DFT results

We ran r²SCAN on Ge(TeO3)2 (P2_1/c) (600 K) and found that its phonon frequency at which cumulative κ_lat reaches 50% of the total is 46 cm^-1 and its phonon frequency at which cumulative κ_lat reaches 90% of the total is 110 cm^-1.